Calculated properties

According to r²SCAN+rVV10, RbInTe2 (I4/mcm) has a net magnetic moment of 0.00 μB/formula unit.

According to r²SCAN, Li2BaSnSe4 (I-42m) has a total magnetic moment per formula unit of 0.00 μB.

According to r²SCAN, La2FeGaO6 (R-3) has a net moment of 0.00 μB per formula unit.

According to r²SCAN, InNb3O8 (Cmcm) has a total spin moment of 0.00 μB/formula unit.

According to PBE+U, SrCa3Cr4O12 (Pm) has a total spin moment per formula unit of 0.00 μB.

At the r²SCAN+rVV10 level, CsY10Ni8Bi8Te4 (Pm) shows a magnetic moment of 0.00 μB per formula unit.

At the HSE level, K3AsSe2S2 (Pnma) shows a total magnetic moment per formula unit of 0.00 μB.

At the DFT-LDA level, CoAg (R-3m) (remark: another spin order may be lower) shows a magnetic moment of 1.69 μB/formula unit.

At the GGA-PBEsol level, Ba3HfTiMnO9 (P3m1) (remark: another spin order may be lower) shows a magnetic moment of 3.0 μB/formula unit.

At the r²SCAN level, wolframite-type magnesium molybdate (P2/c) shows a total magnetic moment per formula unit of 0.00 μB.

According to r²SCAN, Na2Ir2O7 (I4_1md) (remark: the magnetic order is undecided) has a total spin moment of 0.00 μB/formula unit.

According to r²SCAN, ScIr2Ga7 (I4/mmm) has a net moment of 0.00 μB per formula unit.

According to r²SCAN, Ta2Fe3Ge (P6_3/mmc) has a net moment per formula unit of 0.00 μB.

At the r²SCAN level, MgHf2N3 (P-3m1) shows a net magnetic moment per formula unit of 0.00 μB.

According to r²SCAN, GeNb3O6 (P6_3/mcm) has a magnetic moment per formula unit of 0.00 μB.

According to HSE, Cu4TiS4 (P-43m) has a magnetic moment per formula unit of 0.00 μB.